Rb2LiCrH6 in P-3m1; WC; highest spin magnetic moment among all atomic sites 2.659 Bohr magnetons; magnetocrystalline anisotropy K per atom (K > 0 for an easy axis) -0.007 meV atom⁻¹; magnetocrystalline anisotropy energy density (positive for an easy axis) -0.075 MJ/m³; orbital magnetic moment of the most magnetic element -0.025 Bohr magnetons
α-FeSi2/SiGe (001) interface; r2SCAN; interfacial energy 1.49 J m-2
Rb3LiNp3Se8 in R-3m; r2SCAN+rVV10; electric field gradient Vzz at Rb -4.61 ×10²¹ V/m²; electric field gradient asymmetry η at the rubidium nucleus 0.61; magnitude of the Rb quadrupole coupling constant 14.9 MHz; highest-frequency Rb NQR line 7.90 MHz; electric field gradient Vzz at Li 0.026 ×10²¹ V/m²; electric field gradient asymmetry η at the lithium nucleus 0.01
TiTa2NiAl8 in Fmmm, #69, Fmmm ordered phase, 100% dissimilar pairs; r2SCAN; formation energy from the elements -0.31 eV per atom